{"compound": "monoclinic Mg5HgO6", "space_group": "C2/m", "method": "DFT-r2SCAN", "volume of the unit cell (Z = 2) [Å³]": 245.9}
{"compound": "hexagonal TaRhCo", "space_group": "P63/mmc", "method": "DFT-PBEsol", "unit-cell volume [Å³]": 80.98, "number of atoms in the cell": 6}
{"compound": "B3 magnesium telluride", "method": "DFT-r2SCAN", "unit cell volume (8 atoms) [Å³]": 270.3}
{"compound": "trigonal PtNi3GeSi", "space_group": "P3m1", "method": "DFT-r2SCAN", "volume of the conventional unit cell [Å³]": 72.12, "number of atoms in the cell": 6}
{"compound": "Mn4OsPd27", "space_group": "Pm-3m", "method": "DFT-r2SCAN", "cell volume [Å³]": 474.6, "number of formula units Z": 1}
{"compound": "tetragonal Li2HgGeSe4", "space_group": "I-42m", "method": "r²SCAN+rVV10", "unit cell volume [Å³]": 386.7, "number of atoms in the cell": 16, "volume per atom [Å³]": 24.17}
{"compound": "AlGa3AsP3", "space_group": "R3m", "method": "DFT-PBEsol", "volume of the conventional unit cell (hexagonal axes) [Å³]": 499.0, "number of formula units Z": 3}
{"compound": "cubic LiYPdSi", "space_group": "F-43m", "method": "DFT (LDA)", "volume of the conventional unit cell (16 atoms) [Å³]": 252.9}
{"compound": "SnPb3STeSe2", "space_group": "Pmm2", "method": "DFT-r2SCAN", "conventional cell volume [Å³]": 240.5, "number of atoms in the cell": 8}
{"compound": "orthorhombic Ga5NP4", "space_group": "Imm2", "method": "DFT-r2SCAN", "unit cell volume [Å³]": 364.2, "number of formula units Z": 2, "volume per atom [Å³]": 18.21}
{"compound": "orthorhombic In3AuP4", "space_group": "Pmmm", "method": "RPBE", "unit cell volume (Z = 1) [Å³]": 181.5, "volume per atom [Å³]": 22.69}
{"compound": "SnO2", "space_group": "P3221", "method": "DFT-PBE", "unit cell volume (Z = 3) [Å³]": 165.1}
{"compound": "Cr2O3", "space_group": "C2/m", "method": "r²SCAN+U", "conventional cell volume (Z = 4) [Å³]": 198.4}
{"compound": "Si6C5Ge", "space_group": "P31m", "method": "DFT (LDA)", "volume of the conventional unit cell (Z = 1) [Å³]": 139.6}
{"compound": "orthorhombic Y2Ru3RhB4C2", "space_group": "C222", "method": "MACE-MPA-0 (machine-learned potential)", "cell volume [Å³]": 296.1, "number of atoms in the cell": 24}
{"compound": "monoclinic C10H12Br4O", "space_group": "P21", "method": "r²SCAN+rVV10", "volume of the unit cell [Å³]": 628.0, "number of formula units Z": 2}
{"compound": "orthorhombic Sr3SnO4", "space_group": "Amm2", "method": "r²SCAN+rVV10", "unit cell volume [Å³]": 269.8, "number of atoms in the cell": 16, "volume per atom [Å³]": 16.86}
{"compound": "tetragonal Ru2Ni2GeSi", "space_group": "P4mm", "method": "MACE-MPA-0 (machine-learned potential)", "volume of the unit cell [Å³]": 75.62, "number of formula units Z": 1}
{"compound": "rhombohedral TaNb4P5", "space_group": "R-3m", "method": "DFT-PBE", "unit cell volume (hexagonal axes, 30 atoms) [Å³]": 488.2}
{"compound": "monoclinic SrAg2Te2", "space_group": "C2/c", "method": "r²SCAN+D3(BJ)-ATM", "unit cell volume (20 atoms) [Å³]": 610.4, "volume per atom [Å³]": 30.52}
{"compound": "trigonal PtNi2", "space_group": "P-3m1", "method": "DFT-PBE", "volume of the conventional unit cell [Å³]": 38.46, "number of atoms in the cell": 3, "volume per atom [Å³]": 12.82}
{"compound": "monoclinic Ge6SiC", "space_group": "Pm", "method": "GFN1-xTB (tight binding)", "volume of the unit cell [Å³]": 168.4, "number of formula units Z": 1}
{"compound": "tetragonal SrCu2GeSi", "space_group": "I4mm", "method": "PET-OMat-S (machine-learned potential)", "unit cell volume [Å³]": 181.0, "number of atoms in the cell": 10}
{"compound": "D022 TiAl3", "space_group": "I4/mmm", "method": "EAM (force field)", "remark": "doubtful: it relaxed to a cell whose proportions differ from the given one's by over 8%", "cell volume [Å³]": 133.4, "number of atoms in the cell": 8}